Simulation summary

1. Co9Ta2W [R3m, #160], +1.5% uniaxial strain along [0001]: PBEsol calculated VBM–CBM gap 0.00 eV
2. Cu4Na2S3 [P-31m, #162]: HSE06 calculated VBM–CBM gap 0.83 eV